Computed values

At the r2SCAN level, hexagonal-diamond germanium shows a conventional cell volume of 91.50 Å³ and a number of atoms in the cell of 4.
According to r2SCAN, Hf4C2SbAs (P-6m2) has a conventional cell volume of 132.5 Å³ and a number of formula units Z of 1.
At the PBEsol level, Y3Pd (Pnma) shows a conventional cell volume of 425.2 Å³ and a number of formula units Z of 4.
According to PET-OMat-S (machine-learned potential), Sr4MgIn3 (R-3m) has a conventional cell volume (hexagonal axes) of 825.7 Å³, a number of atoms in the cell of 24 and a volume per atom of 34.40 Å³.
According to r2SCAN, YbCdSi (P6_3/mmc) has a conventional cell volume (Z = 2) of 131.0 Å³.
At the r2SCAN+U level, Mg2TaVO6 (R3) shows a conventional cell volume (hexagonal axes) of 319.8 Å³ and a number of formula units Z of 3.
According to PET-OMat-S (machine-learned potential), silicon(IV) oxide (SiO2) (I4/m) has a conventional cell volume of 232.5 Å³, a number of atoms in the cell of 24 and a volume per atom of 9.687 Å³.
According to PBEsol, Sr2GaMnO5F (Pmmm) (remark: not the ground state) has a conventional cell volume of 113.2 Å³ and a number of formula units Z of 1.
According to r2SCAN, Mg2GaAs (R-3m) has a conventional cell volume (hexagonal axes) of 517.4 Å³ and a number of atoms in the cell of 24.
At the MACE-MPA-0+D3(BJ) (machine-learned potential) level, MgHg2PbS4 (P3m1) shows a conventional cell volume of 432.8 Å³ and a number of formula units Z of 2.
At the PBEsol level, strontium iron arsenide (SrFe2As2) (I4/mmm) shows a conventional cell volume (10 atoms) of 173.9 Å³ and a volume per atom of 17.39 Å³.
According to PET-OMat-S (machine-learned potential), Sr4Ir2Pt2C3N (Fmmm) has a conventional cell volume (Z = 4) of 950.6 Å³.
At the PBEsol level, BeCd6Te7 (R3) (remark: doubtful) shows a conventional cell volume (hexagonal axes, 42 atoms) of 1335 Å³.
According to PET-MAD-S 1.6 (machine-learned potential), bcc elemental tin has a conventional cell volume (2 atoms) of 53.28 Å³.
According to EAM (force field), MoFe4 (Fmmm) has a conventional cell volume of 249.8 Å³, a number of formula units Z of 4 and a volume per atom of 12.49 Å³.
According to MACE-MPA-0 (machine-learned potential), tetragonal lead titanium oxide (P4mm) has a conventional cell volume of 72.18 Å³ and a number of formula units Z of 1.